First-principles data

With hybrid DFT (HSE06), we obtain for TiSi2O6 (P6/mcc) a calculated lowest direct bandgap of 5.90 eV and a ρ of 2.32 g/cm³. Calculations on ZrNiRhPd (Pmmm, No. 47) with DFT (r2SCAN) yield a heat of formation of -0.7 eV/atom. Calculations on RhAu6Zn12 (R-3m) with DFT (r2SCAN) yield a mean Bader charge on rhodium atoms of -0.45 e, a mean Bader charge on gold atoms of -0.62 e and a mean Bader charge on zinc atoms of 0.35 e. With r2SCAN+rVV10 with HSE06 band edges, we obtain for Pt$_2$B(0001) [P6$_3$/mmc] on top of YNbO$_4$(010) [C2/c] (remark: this method failed a lab check: a barrier's change between two metals on one substrate) a Schottky barrier to the conduction band of 1.15 eV and a Schottky barrier to the valence band of 4.04 eV. With PET-OMat-S (machine-learned potential), we obtain for MgYNi$_2$Ga$_2$ (P$\bar{3}$m1, No. 164) a lowest ω$_{opt}$(Γ) (< 0 if imaginary) of 73.96 cm^-1. Calculations on K₂PrCl₅ (Pnma, #62) with r2SCAN+rVV10 (remark: without LO-TO splitting) yield a maximum zone-center phonon frequency (no LO-TO splitting) of 253 cm^-1. Calculations on BaSrCuGa (R3m, No. 160) with r2SCAN+rVV10 yield an intraband plasma frequency of 2.53 eV, an rms electron group velocity at E$_F$ of 3.28 ×10⁵ m/s, a figure of merit ρ$_{0λ}$ of 32.6 ×10⁻¹⁶ Ω m², a lowest free-carrier plasma energy of 1.88 eV, a highest plasma frequency ω$_p$ in any direction of 2.80 eV and a ρλ product along the best axis of 27.8 ×10⁻¹⁶ Ω m². Calculations on NbAuAl (P-6m2) with DFT (r2SCAN) yield an Im ε$_{inter}$ at ħω = 3 eV of 10 and an Im ε$_{inter}$ at ħω = 5 eV of 13.